r²SCAN run on AgCuIn2Sn2S8 [#44] finished: mean phonon frequency (Ag) = 86 cm-1, mean phonon frequency (Cu) = 88 cm-1, mean phonon frequency (In) = 119 cm-1, mean phonon frequency (Sn) = 132 cm-1, mean phonon frequency (S) = 250 cm-1
r²SCAN run on Ga2SiO4F2 [#62] finished: mean phonon frequency (Ga) = 251 cm-1, mean phonon frequency (Si) = 581 cm-1, mean phonon frequency (O) = 530 cm-1, mean phonon frequency (F) = 345 cm-1
r²SCAN run on La2InGe2 [#127] finished: mean phonon frequency (La) = 100 cm-1, mean phonon frequency (In) = 77 cm-1, mean phonon frequency (Ge) = 132 cm-1
r²SCAN run on YAl3O6 [#15] finished: mean phonon frequency (Y) = 189 cm-1, mean phonon frequency (Al) = 461 cm-1, mean phonon frequency (O) = 495 cm-1
r²SCAN run on Ga2P3O9F3 [P63/m] finished: mean phonon frequency (Ga) = 231 cm-1, mean phonon frequency (P) = 667 cm-1, mean phonon frequency (O) = 532 cm-1, mean phonon frequency (F) = 387 cm-1
r2SCAN+U run on BaV(SO4)2 [#148] finished: mean phonon frequency (Ba) = 90 cm-1, mean phonon frequency (V) = 245 cm-1, mean phonon frequency (S) = 688 cm-1, mean phonon frequency (O) = 511 cm-1
r²SCAN run on SrAu2 [#74] finished: mean phonon frequency (Sr) = 103 cm-1, mean phonon frequency (Au) = 70 cm-1
r²SCAN run on LiErGe [P-62m] finished: mean phonon frequency (Li) = 365 cm-1, mean phonon frequency (Er) = 97 cm-1, mean phonon frequency (Ge) = 150 cm-1